Calculated properties

Formula, Space group, Method, Remark, Result
hexagonal FeGa, P6/mmm, HISS, doubtful, unit cell volume 95.76 Å³; number of atoms in the cell 6; volume per atom 15.96 Å³
tetragonal HoAs2O4I, P4/mmm, r2SCAN meta-GGA, -, conventional cell volume 123.9 Å³; number of atoms in the cell 8
tetragonal VNb2W3, P4/mmm, HSE06 hybrid DFT, -, unit cell volume (Z = 1) 95.52 Å³; volume per atom 15.92 Å³
ZrNi2Cu, I4/mmm, DFT (PBEsol), -, unit-cell volume (8 atoms) 104.6 Å³